compound, symmetry, functional, remark, result
Al7Ir4La3, C2/m, r²SCAN, -, conventional cell volume (28 atoms) 538.2 Å³
Ba3CaP4As4, Cm, MACE-MPA-0 (machine-learned potential), doubtful: it relaxed to a cell whose proportions differ from the given one's by over 8%, conventional cell volume 645.0 Å³; number of atoms in the cell 24
Na2OTe, P31m, MACE-MPA-0 (machine-learned potential), -, conventional cell volume (12 atoms) 280.9 Å³
O12Pb5Sn3, P1, MACE-MPA-0 (machine-learned potential), -, conventional cell volume 311.4 Å³; number of atoms in the cell 20